DFT results

Q: What does r2SCAN give for cubic Zr16BiAs15 (space group Im-3m, no. 229)?
A: The unit cell volume is 1327 Å³ and the number of formula units Z is 2.

Task: estimate the PBEsol result for trigonal Ni2PdIn2 (space group P3m1, no. 156).
Answer: unit cell volume (Z = 1) 80.68 Å³